Calculated properties

[DFT (PBEsol)] TaTiGe2Si2 (F222): E_f = -0.5 eV per atom
[r2SCAN meta-GGA] Ti2Ni3Ge (P63/mmc): E_f = -0.5 eV per atom
[r2SCAN+D4] LiAsSeS (Cc): E_f = -0.7 eV per atom
[r2SCAN+rVV10] NH4Na2I3 (I-42m, no. 121): E_f = -0.8 eV per atom
[r2SCAN meta-GGA] K2Hf2O5 (potassium hafnium oxide) (Pnna, no. 52): E_f = -3.1 eV per atom
[r2SCAN meta-GGA] Y-Fe-Be compound Y2Fe6Be11 (R-3m, no. 166), no spin: E_f = 0.1 eV per atom
[r2SCAN meta-GGA] CaEu4O5 (calcium europium oxide) (I4/m, no. 87): E_f = -3.0 eV per atom
[r2SCAN+rVV10] Cs2NbO3F (Amm2, no. 38): E_f = -2.8 eV per atom